Crystal; Symmetry; Functional; Result
Ta-Ti-Al compound TaTi₄Al₅; P4/mmm; PBEsol; "lowest optical phonon at the zone centre (negative if imaginary) 68.33 cm⁻¹; resistivity from phonons at 300 K (in the basal plane) 18.02 μΩ cm; resistivity from phonons at 300 K (along c) 35.47 μΩ cm; electron-phonon coupling constant λ 0.437; electrons' mean free path at 300 K 5.447 nm"
Sc₆C₂Sb₃; I4/mmm; r2SCAN; "elastic constant (C11) 166 GPa; elastic constant (C12) 59.4 GPa; elastic constant (C13) 39.3 GPa; elastic constant (C33) 145 GPa; elastic constant (C44) 38.0 GPa; elastic constant (C66) 70.5 GPa"